* GaRhCoV (space group No. 216): r2SCAN distance to the convex hull 12 meV/atom, cohesive energy 4.88 eV per atom, total density of states (TDOS) at E<sub>F</sub> 0.13 per eV per atom, bare Sommerfeld coefficient 1.24 mJ/(mol K²), ρ<sub>calc</sub> 9.12 g/cc